Simulation summary

formula & space group & method & result \\
\hline
Cd2Os(CN)6 (cadmium hexacyanoosmate(II)) & P-31m & r2SCAN meta-GGA & conventional cell volume 231.9 Å³; number of formula units Z 1 \\
anti-ReO3 Cu$_{3}$N & - & HSE06 hybrid DFT & conventional cell volume 55.66 Å³; number of atoms in the cell 4 \\